Q: What does r2SCAN+rVV10 give for Cs<sub>3</sub>Pm<sub>2</sub>HoS<sub>6</sub> in C2/m (remark: 4f levels left out)?
A: The convex hull distance ΔE<sub>hull</sub> is 5 meV atom⁻¹ and the ρ is 4.88 g/cm^3.

Task: estimate the r2SCAN meta-GGA result for a chemically disordered alloy of La<sub>0.125</sub>Bi<sub>0.875</sub>VO<sub>4</sub> in I4<sub>1</sub>/amd.
Answer: avg. NN spacing (La–O) 2.50 Å and avg. NN spacing (Bi–O) 2.45 Å

Task: estimate the r2SCAN meta-GGA result for La<sub>5</sub>IrGe<sub>2</sub> in Pnma.
Answer: total magnetic moment per atom 0.02 μ_B/atom

Task: estimate the r2SCAN meta-GGA result for PtRh<sub>2</sub>Cd in Cmmm (keeping the PtRh<sub>2</sub>Zn lattice) (remark: without LO-TO splitting).
Answer: highest-frequency Γ mode without LO–TO splitting 282 cm⁻¹

Q: What does r2SCAN meta-GGA give for Pt<sub>5</sub>Zn in Cmmm?
A: The zinc electric field gradient (V<sub>zz</sub>) is 1.12 ×10²¹ V/m², the EFG asymmetry (Zn) is 0.13, the Zn NQCC (absolute value) is 3.32 MHz and the highest ν<sub>NQR</sub>(Zn) is 0.991 MHz.

Q: What does r2SCAN meta-GGA give for Ca2BiH in P4/nmm?
A: The Bi 6s orbital occupancy per atom is 1.8, the occupied Bi 6s band center relative to the valence band maximum is -10.24 eV, the Bi 6p orbital occupancy per atom is 4.9, the occupied Bi 6p band center relative to the valence band maximum is -1.60 eV, the H 1s orbital occupancy per atom is 1.6 and the occupied H 1s band center relative to the valence band maximum is -4.56 eV.

Q: What does HSE06 + spin-orbit coupling give for CB electrons in Sr<sub>2</sub>ZnS<sub>3</sub> in Pnma?
A: The maximum power factor divided by relaxation time at 300 K is 3.3 ×10¹⁰ W/(m K² s), the maximum power factor divided by relaxation time at 600 K is 9.9 ×10¹⁰ W/(m K² s) and the maximum power factor divided by relaxation time at 900 K is 19 ×10¹⁰ W/(m K² s).

Task: estimate the r2SCAN meta-GGA result for Ba2Rh3Sn in R-3m.
Answer: barium electric field gradient (V<sub>zz</sub>) 5.34 ×10²¹ V/m², EFG asymmetry (Ba) 0.00, Ba NQCC (absolute value) 30.5 MHz, highest ν<sub>NQR</sub>(Ba) 15.2 MHz, rhodium electric field gradient (V<sub>zz</sub>) -6.23 ×10²¹ V/m² and EFG asymmetry (Rh) 0.85

Task: estimate the r2SCAN+rVV10 result for C7H8O2S in P-1.
Answer: S 3p orbital occupancy per atom 3.7 and occupied S 3p band center relative to the valence band maximum -3.51 eV

Q: What does DFT-LDA give for AlPGeS in P3m1?
A: The c<sub>13</sub> is 14.46 GPa, the c<sub>33</sub> is 26.27 GPa, the c<sub>44</sub> is 9.41 GPa and the Poisson's ratio (Voigt–Reuss–Hill average) is 0.241.

Q: What does DFT (PBEsol) give for CaTiO<sub>3</sub> in R3c?
A: The lowest zone-center optical phonon frequency (negative if imaginary) is 111.6 cm⁻¹, the direction-averaged optical dielectric constant is 5.773, the mean long-wavelength refractive index is 2.403 and the birefringence Δn (n<sub>e</sub> − n<sub>o</sub>) is -0.095.
In the lab, CaTiO3 (perovskite, Pnma) shows an electronic permittivity of 6.3 and a refractive index of 2.34 (at 589 nm). In the lab, CaTiO3 (perovskite, orthorhombic, Pnma) shows a size of the birefringence of 0.002 (single crystal, at 589 nm).

Task: estimate the r2SCAN meta-GGA result for AlSCl in P2<sub>1</sub>/m.
Answer: calculated band gap 4.38 eV

Task: estimate the AM05 result for AuInSb in P4/nmm.
Answer: DOS near E<sub>F</sub> (about ±0.2 eV) 0.338 states/eV per atom

Task: estimate the DFT (PBEsol) result for chalcopyrite AgAlTe<sub>2</sub> (temperature: 300).
Answer: maximum directional κ<sub>lat</sub> at T = 300 K from the phonon BTE with PBEsol force constants 2.18 W/m·K, directionally averaged isotopically pure lattice thermal conductivity κ<sub>lat</sub> at 300 K from the Boltzmann transport equation with the PBEsol functional 2.14 W/m·K, relative contribution of four-phonon processes to the scattering of heat-carrying modes at 300 K, from the Boltzmann transport equation with the PBEsol functional 25.6 %, thermal-conductivity-weighted median phonon mean free path Λ<sub>50</sub> at 300 K (Boltzmann transport, PBEsol) 76.7 nm, lattice thermal conductivity along the a axis at 300 K from the Boltzmann transport equation with the PBEsol functional 2.18 W/m·K and κ<sub>ph</sub>,b (300 K, PBEsol BTE) 2.18 W/m·K

Task: estimate the PET-OMat-S (machine-learned potential) result for beta1-Cu3Al in Fm-3m (+2% biaxial strain in the (111) plane, other dimensions held).
Answer: lowest zone-center optical phonon frequency (negative if imaginary) 134.9 cm⁻¹

Q: What does r2SCAN + spin-orbit coupling give for free holes in KNaTiO<sub>3</sub> in C2/c?
A: The thermopower at 900 K for a doping level of 1e+18 cm⁻³ is 826 μV/K, the thermopower at 900 K for a doping level of 1e+19 cm⁻³ is 628 μV/K, the thermopower at 900 K for a doping level of 1e+20 cm⁻³ is 430 μV/K and the thermopower at 900 K for a doping level of 1e+21 cm⁻³ is 241 μV/K.

Task: estimate the DD-RSH-CAM result for Vac<sub>O</sub> in AgVO<sub>3</sub>·H<sub>2</sub>O in Pnma (4c site (0.45, 0.25, 0.84)).
Answer: (+1/+2) level's depth below the conduction band minimum 3.96 eV

Task: estimate the DFT (PBEsol) result for Mn<sub>5</sub>Ge<sub>3</sub> in P6<sub>3</sub>/mcm.
Answer: minority-spin electron-phonon coupling constant λ 1.47 and transport e-ph coupling strength of minority-spin electrons 1.25

Task: estimate the r2SCAN meta-GGA result for Cr<sub>4</sub>AlSi in P4/mmm.
Answer: magnetisation μ<sub>0M</sub> 0.12 T and Fermi-level spin polarization 41 %

Task: estimate the r2SCAN meta-GGA result for Ta<sub>2</sub>Nb<sub>10</sub>Sn<sub>3</sub>As in Pmmm.
Answer: bulk modulus 177 GPa

Task: estimate the r2SCAN meta-GGA result for Li<sub>4</sub>Ca<sub>3</sub>Ge<sub>2</sub>N<sub>6</sub> in C2/m.
Answer: average Bader volume of Li 3.0 Å^3, average Bader volume of Ca 12.7 Å^3, average Bader volume of Ge 9.4 Å^3 and average Bader volume of N 18.1 Å^3

Task: estimate the r2SCAN+rVV10 result for P4O7S in P-1.
Answer: hole effective mass at 8° from the a axis 1.5 mₑ, hole effective mass at 20° from [011] 3.0 mₑ and effective hole mass along a direction 22 degrees from the crystallographic b axis 13 mₑ

Q: What does r2SCAN+rVV10 give for C<sub>16</sub>H<sub>24</sub>Cu<sub>3</sub>N<sub>2</sub>O<sub>22</sub> in P-1?
A: The magnetisation μ<sub>0M</sub> is 0.019 T.

Task: estimate the TPSS result for Hf<sub>2</sub>SnSb<sub>3</sub> in P-4m2.
Answer: DOS near E<sub>F</sub> (about ±0.2 eV) 0.369 states/eV per atom